## Ni₂PdNpO₈ (Cmmm, no. 65)
r2SCAN+U results
unscreened plasma frequency: 1.32 eV
Fermi-surface rms average of v_F: 2.14 ×10⁵ m/s
ρλ: 66.8 ×10⁻¹⁶ Ω m²
lowest plasma frequency ω_p: 1.01 eV
maximum plasma frequency: 1.52 eV
resistivity scaling figure of merit ρλ for the best axis: 48.6 ×10⁻¹⁶ Ω m²

## Li2PbMnBr6 (R3)
r2SCAN+U+rVV10 results
nearest-neighbour Li–Br distance: 2.63 Å
nearest-neighbour Mn–Br distance: 2.68 Å
nearest-neighbour Pb–Br distance: 2.96 Å

## MgHg₅Se₄Te₂ (P3m1, no. 156), -2% biaxial strain in the (0001) plane
r2SCAN results
lowest ω_opt(Γ) (< 0 if imaginary): 13.31 cm-1

## BaSr₃In₃ (R3̄m, no. 166)
r2SCAN results
remark: metallic, and in good metals electrons carry most of the heat
bulk modulus divided by modulus of rigidity: 1.67
longitudinal elastic wave velocity (v_l): 3.13 km s⁻¹
speed of sound (transverse waves): 1.81 km s⁻¹
mean sound velocity v_m: 2.01 km s⁻¹
θ_Debye: 176 K
lower limit of lattice thermal conductivity: 0.32 W/m-K

## Sc₃RhGa₂AlGe₂ (Amm2, no. 38)
r2SCAN results
elastic stiffness C11: 209 GPa
elastic stiffness C12: 73.9 GPa
elastic stiffness C13: 72.7 GPa
elastic stiffness C22: 194 GPa
elastic stiffness C23: 61.2 GPa
elastic stiffness C33: 193 GPa

## PbZrₓTi₁₋ₓO₃ (x = 0.75)/KTaO₃ heterojunction on a (001) Sr₀.₅Pb₀.₅HfO₃ substrate
a dielectric-dependent hybrid + SOC results
E_v(PbZr₀.₇₅Ti₀.₂₅O₃) - E_v(KTaO₃): 0.819 eV
computed E_g(PbZr₀.₇₅Ti₀.₂₅O₃): 3.223 eV
computed E_g(KTaO₃): 3.545 eV

## NaMgSb (P4/nmm, no. 129)
r2SCAN + SOC results
intrinsic carrier concentration n_i at T = 600 K: 2.3e+14 cm⁻³
intrinsic carrier concentration n_i at T = 900 K: 3.6e+16 cm⁻³

## Zn2Ga4Al5 (P-1)
r2SCAN results
V/N: 16.7 Å3/atom